First-principles data

r2SCAN predicts that EuAl2Ge2 (P-3m1) has a resistivity times mean free path along worst axis of 86.5 ×10⁻¹⁶ Ω m² and a spin polarisation of current of 52 %.
r2SCAN gives ordered SrGa₃.₅Al₀.₅ (P4̄m2, no. 115) a resistivity times mean free path along worst axis of 66.7 ×10⁻¹⁶ Ω m².
r2SCAN predicts that Zr₆Ru₅Al₇ (P6₃/mcm, no. 193) has a resistivity times mean free path along worst axis of 38.0 ×10⁻¹⁶ Ω m².
r2SCAN gives Sc₂Rh₃Ge₅ (Cmc2₁, no. 36) a resistivity times mean free path along worst axis of 79.1 ×10⁻¹⁶ Ω m².